DFT-LDA run on V3AuCu in I4mm, No. 107 finished: unit-cell volume (Z = 2) = 130.7 Å³
MACE-MPA-0 (machine-learned potential) run on rutile IrO2 finished: unit cell volume (Z = 2) = 66.66 Å³, volume per atom = 11.11 Å³
r2SCAN meta-GGA run on Ni3RhSi8 in Pm-3m, No. 221 finished: unit cell volume = 161.5 Å³, number of atoms in the cell = 12, volume per atom = 13.46 Å³
SevenNet-0+D3(BJ) (machine-learned potential) run on CuSCO3F3 in R-3, No. 148 finished: cell volume V (hexagonal axes) = 655.5 Å³, number of formula units Z = 6
r2SCAN+SOC run on Ag finished: unit-cell volume = 69.05 Å³, number of atoms in the cell = 4, volume per atom = 17.26 Å³
r2SCAN meta-GGA run on SrCuSBr in P4/nmm, No. 129 finished: conventional cell volume = 187.3 Å³, number of formula units Z = 2
rev-vdW-DF2 run on ZnSn3O4 in P4mm finished: cell volume V (8 atoms) = 141.4 Å³, volume per atom = 17.68 Å³
r2SCAN meta-GGA run on MgTaAl2 in P4/mmm, No. 123 finished: unit cell volume (4 atoms) = 70.20 Å³
DFT (PBE) run on GeHf5N8 in Pm, No. 6 finished: conventional cell volume (14 atoms) = 218.4 Å³
r2SCAN meta-GGA run on CdBeSe2 in I-42d, No. 122 finished: cell volume V = 354.9 Å³, number of atoms in the cell = 16, volume per atom = 22.18 Å³
r2SCAN meta-GGA run on KInP2S7 in C2, No. 5 finished: cell volume (22 atoms) = 564.0 Å³
HSE06+D3 run on γ′-Ni3Al in Pm-3m, No. 221 finished: unit-cell volume = 42.48 Å³, number of formula units Z = 1, volume per atom = 10.62 Å³